When Sc4GaC2Sb in P-6m2 is calculated with r2SCAN, the enthalpy of formation is -0.76 eV per atom.